DFT results

When NdCoH6 [R-3m, #166] is calculated with r2SCAN shifted to the HSE06 gap, the refractive index at 589 nm (E ⊥ c) is 2.53 and the nc(589 nm) is 2.59.
We ran r2SCAN+rVV10 shifted to the HSE06 gap on UO2(H2PO2)2·H2O [P21/c, #14] and found that its refractive index at 589 nm at 16° to the c axis is 1.65, its refractive index n along [010] at λ = 589 nm is 1.72 and its refractive index at 589 nm in a direction 50° from the a axis is 1.75.
We ran r2SCAN+rVV10 shifted to the HSE06 gap on RbLiOsBr6 [P312, #149] and found that its refractive index at 589 nm (E ⊥ c) is 1.93 and its nc(589 nm) is 2.07.
When CrV6Sb3O24 [R3, #146] is calculated with r2SCAN+U shifted to the HSE06 gap, the refractive index at 589 nm (E ⊥ c) is 2.00 and the nc(589 nm) is 1.99.
We ran r2SCAN+rVV10 shifted to the HSE06 gap on KPrGeS4 [P21] and found that its refractive index at 589 nm for light polarized nearly perpendicular to the ab plane is 2.25, its refractive index n along [010] at λ = 589 nm is 2.30 and its refractive index at 589 nm in a direction 7° from the a axis is 2.35.
When LiUSiO5 [C2/c, #15] is calculated with r2SCAN+U shifted to the HSE06 gap, the index of refraction for 589 nm light polarized perpendicular to the bc-plane is 1.80, the refractive index n along [010] at λ = 589 nm is 1.82 and the nc(589 nm) is 1.87.
When FrAg(NO3)2 [C2/m, #12] is calculated with r2SCAN shifted to the HSE06 gap, the refractive index n along [010] at λ = 589 nm is 1.64, the RI (λ = 589 nm, ⊥ ab plane) is 1.66 and the refractive index at 589 nm for light polarized along a is 1.79.
We ran r2SCAN shifted to the HSE06 gap on Na2LiIrO4 [P2/m] and found that its refractive index at 589 nm at 49° to the c axis is 2.07, its refractive index n along [010] at λ = 589 nm is 2.27 and its refractive index at 589 nm in a direction 31° from the a axis is 2.86.
We ran r2SCAN+U shifted to the HSE06 gap on BaMo(PO4)2 [C2/m] and found that its n(589 nm) at 19° from the b axis is 1.80, its refractive index at 589 nm at 23° to the c axis is 1.82 and its refractive index at 589 nm in a direction 21° from the a axis is 1.94.
We ran r2SCAN shifted to the HSE06 gap on LiNbO3-type magnesium metastannate and found that its refractive index at 589 nm (E ⊥ c) is 1.91 and its nc(589 nm) is 1.89.
When Sn2SiSe4 [P21/m, #11] is calculated with r2SCAN+rVV10 shifted to the HSE06 gap, the refractive index n for 589 nm light polarised nearly normal to the b–c plane is 3.55, the refractive index at 589 nm at 4° to the c axis is 3.78 and the refractive index n along [010] at λ = 589 nm is 4.14.
When K2TmYO4 [P2/m] is calculated with r2SCAN shifted to the HSE06 gap, the RI (λ = 589 nm, ⊥ ab plane) is 1.77, the refractive index n along [010] at λ = 589 nm is 1.84 and the refractive index at 589 nm for light polarized along a is 1.84.
When MgCoCl4·8H2O [P-1, #2] is calculated with r2SCAN+U+rVV10 shifted to the HSE06 gap, the refractive index at 589 nm in a direction 42° from the a axis is 1.58, the n(589 nm) at 32° from the b axis is 1.60 and the refractive index at 589 nm in a direction 49° from the a axis is 1.63.
When RbLuHgS3 [Cmcm, #63] is calculated with r2SCAN+rVV10 shifted to the HSE06 gap, the refractive index at 589 nm for light polarized along a is 2.39, the refractive index n along [010] at λ = 589 nm is 2.28 and the nc(589 nm) is 2.56.
We ran r2SCAN+rVV10 shifted to the HSE06 gap on InBr [Cmcm] and found that its refractive index at 589 nm for light polarized along a is 2.87, its refractive index n along [010] at λ = 589 nm is 3.16 and its nc(589 nm) is 3.39.
We ran r2SCAN shifted to the HSE06 gap on Ba3Ti2O7 [Fmm2] and found that its refractive index at 589 nm for light polarized along a is 2.20, its refractive index n along [010] at λ = 589 nm is 2.25 and its nc(589 nm) is 2.17.
When SnTa2O6 [C2/m] is calculated with r2SCAN shifted to the HSE06 gap, the refractive index n along [010] at λ = 589 nm is 2.16, the refractive index at 589 nm at 21° to the c axis is 2.21 and the refractive index at 589 nm in a direction 46° from the a axis is 2.40. In the lab, SnTa2O6 (C2/c) shows a refractive index of 2.499 (at 589 nm, greatest principal value).
When Lu2Co(SO4)2(TeO3)2 [P-1, #2] is calculated with r2SCAN+U shifted to the HSE06 gap, the refractive index at 589 nm at 27° to the c axis is 1.76, the refractive index at 589 nm in a direction 46° from the a axis is 1.85 and the refractive index at 589 nm in a direction 44° from the a axis is 1.86.
We ran r2SCAN+rVV10 shifted to the HSE06 gap on C15H20BrNO3 [P21, #4] and found that its refractive index at 589 nm at 11° to the c axis is 1.59, its refractive index n along [010] at λ = 589 nm is 1.72 and its refractive index at 589 nm in a direction 29° from the a axis is 1.82.
When ReH2Br6 [P21/c, #14] is calculated with r2SCAN+rVV10 shifted to the HSE06 gap, the refractive index n along [010] at λ = 589 nm is 2.20, the refractive index at 589 nm at 53° to the c axis is 2.25 and the refractive index at 589 nm in a direction 27° from the a axis is 2.69.
When CsCu2BrCl2 [P21/m] is calculated with r2SCAN+rVV10 shifted to the HSE06 gap, the refractive index at 589 nm for light polarized nearly perpendicular to the ab plane is 1.87, the refractive index at 589 nm in a direction 4° from the a axis is 1.91 and the refractive index n along [010] at λ = 589 nm is 1.92.
We ran r2SCAN shifted to the HSE06 gap on LiNbO3 (lithium metaniobate) [P21/c, #14] and found that its refractive index at 589 nm in a direction 18° from the a axis is 2.00, its refractive index n along [010] at λ = 589 nm is 2.10 and its refractive index at 589 nm at 18° to the c axis is 2.15. Measurements on LiNbO3 (R3c) find a refractive index of 2.2 (at 1500 nm, in the basal plane).
When C14H10N2OS [Pc] is calculated with r2SCAN+rVV10 shifted to the HSE06 gap, the refractive index at 589 nm in a direction 46° from the a axis is 2.06, the refractive index at 589 nm at 22° to the c axis is 2.08 and the refractive index n along [010] at λ = 589 nm is 2.62.
When Rb2CaHf3O8 [R3m, #160] is calculated with r2SCAN shifted to the HSE06 gap, the refractive index at 589 nm (E ⊥ c) is 1.84 and the nc(589 nm) is 1.71.
We ran r2SCAN+rVV10 shifted to the HSE06 gap on AgBiPdSe3 [P212121] and found that its refractive index at 589 nm for light polarized along a is 3.89, its refractive index n along [010] at λ = 589 nm is 3.98 and its nc(589 nm) is 4.95.
When Ca2B2O5 (dicalcium diborate) [P21/c, #14] is calculated with r2SCAN shifted to the HSE06 gap, the refractive index at 589 nm in a direction 33° from the a axis is 1.61, the refractive index at 589 nm at 30° to the c axis is 1.69 and the refractive index n along [010] at λ = 589 nm is 1.70.
We ran r2SCAN+rVV10 shifted to the HSE06 gap on Rb4LaCe3Se8 [R-3m, #166] and found that its refractive index at 589 nm (E ⊥ c) is 2.16 and its nc(589 nm) is 2.05.
When MnP2O7 [P-1, #2] is calculated with r2SCAN+U shifted to the HSE06 gap, the n(589 nm) at 46° from the b axis is 1.91, the refractive index at 589 nm at 20° to the c axis is 2.00 and the refractive index at 589 nm in a direction 31° from the a axis is 2.06.
When Hg4As2O7 [Pnma, #62] is calculated with r2SCAN shifted to the HSE06 gap, the refractive index at 589 nm for light polarized along a is 2.24, the refractive index n along [010] at λ = 589 nm is 2.35 and the nc(589 nm) is 2.19.
We ran r2SCAN+rVV10 shifted to the HSE06 gap on RaThP2 [R-3m, #166] and found that its refractive index at 589 nm (E ⊥ c) is 3.31 and its nc(589 nm) is 3.00.
We ran r2SCAN shifted to the HSE06 gap on Lu3NbO7 [P-1, #2] and found that its refractive index at 589 nm at 25° to the c axis is 2.09, its refractive index at 589 nm in a direction 37° from the a axis is 2.11 and its n(589 nm) at 25° from the b axis is 2.16.
When La2AgIrO6 [R-3] is calculated with r2SCAN shifted to the HSE06 gap, the refractive index at 589 nm (E ⊥ c) is 2.22 and the nc(589 nm) is 2.08.